Simulation summary

Crystal, Space group, Method, Elastic tensor component C11 [GPa], Elastic tensor component C12 [GPa], Elastic tensor component C13 [GPa], Elastic tensor component C22 [GPa], Elastic tensor component C23 [GPa], Elastic tensor component C33 [GPa]
SrRh2Si2, Fddd, r2SCAN, 125, 63.0, 99.6, 218, 88.5, 206